Computed values

Within r²SCAN, ZnIrNbO6 (P42nm) is found to have a maximum sphere-projected spin moment of 0.73 μ_B and an energy of the most stable non-altermagnetic spin configuration with respect to the most stable altermagnetic one of -31 meV per magnetic atom.
Within the study of doping limits (r2SCAN+rVV10, against HSE06's band edges), Ag2ZnSiS4 (Pc) is found to have an n-type doping limit below the conduction band minimum of 1.239 eV and a p-type Fermi-level pinning energy above the valence-band maximum of 0.33 eV.
Eu(SeO3)Cl (Pnma, no. 62) was studied in r²SCAN (remark: without LO-TO splitting), where its highest phonon wavenumber at q = 0 (without LO–TO splitting) equals 846 cm⁻¹.
HfTaF6 (Fm-3m, no. 225) was studied in PBEsol (remark: doubtful: a missing or small moment may come from starting with too little spin, or none), where its DOS near EF (about ±0.2 eV) equals 0.985 states/eV per atom, its elastic stiffness c11 equals 280.9 GPa, its elastic stiffness c12 equals 19.88 GPa and its elastic stiffness c44 equals -12.27 GPa.
CsInMo2O8 (P-3m1, no. 164) (-2.4% uniaxial strain along [11-20]) was studied in PBEsol, where its calculated energy gap equals 4.03 eV.
H4MnAs3NS6 (R3, no. 146) was studied in PBEsol, where its maximum atom-resolved spin moment equals 4.164 μ_B.
Within r2SCAN+rVV10, a Zr5Si3(10-10) [P6_3/mcm]/HgCdTe2(100) [P-4m2] [zincblende (110)] stack (remark: this method failed a lab check: work of separation) is found to have a work of separation (WoS) of 2.25 J/m².
Sr3CuSb2O9 (C2/m, no. 12) was studied in r²SCAN, where its E_form equals -2.18 eV/atom.
SrCa2Al (P4/mmm, no. 123) was studied in r²SCAN, where its modulus of rigidity equals 14.9 GPa, its Young's modulus E equals 36.3 GPa, its Poisson's ratio equals 0.22, its density equals 2.19 g/cm3, its bulk modulus (K) equals 21.7 GPa and its A^U equals 0.35.
Ag at the Au position (next to 6 Al and 4 Au) in Au3Al2 (Pnma, no. 62) (1 in 24) was studied in PBEsol, where its ΔE_sub equals 0.69 eV.
a vertical TiNBr/HfSeS heterostructure of monolayers was studied in HSE06 with r2SCAN's spin-orbit shift, where its calculated Eg(HfSeS) equals 1.41 eV and its calculated Eg(TiNBr) equals 1.60 eV.
Within r²SCAN, SrPdAu4 (F-43m, no. 216) is found to have a reflectance (λ = 450 nm) of 49 %, a reflectance (λ = 550 nm) of 54 %, a reflectance (λ = 633 nm) of 66 % and a reflectance (λ = 650 nm) of 68 %.